Calculated properties

[r2SCAN] Cu5Zn4In [P4/mmm, #123], +0.8% uniaxial deformation along [110]: density of states within about 0.2 eV of the Fermi level = 0.223 states/eV per atom, energy relative to the unstrained cell = 0.351 meV/atom, uniaxial stress, positive in tension = 0.880 GPa